At the PBE level, Ta2Nb4HgSn (space group Pm) shows a volume of the unit cell (8 atoms) of 149.7 Å³. According to LAK, Sc3Ir2Ga (space group P4/mmm) has a unit cell volume of 107.0 Å³, a number of formula units Z of 1 and a volume per atom of 17.84 Å³.